{"formula": "CsAlGeSe3", "sg": "Cmcm", "xc": "HSE06 hybrid DFT", "calculated E_g (direct) [eV]": 1.48, "calculated band-gap energy (incl. SOC) [eV]": 1.28}
{"formula": "SrPb2SnTe4", "sg": "R-3m", "xc": "HSE06 hybrid DFT", "calculated E_g (direct) [eV]": 1.17}